First-principles data

r2SCAN meta-GGA run on cubic YF3 (yttrium fluoride) in Pm-3m finished: Hill shear modulus = 30.07 GPa, VRH Young's modulus = 79.86 GPa, stiffness matrix element C11 = 208.7 GPa, stiffness matrix element C12 = 11.67 GPa, stiffness matrix element C44 = 9.57 GPa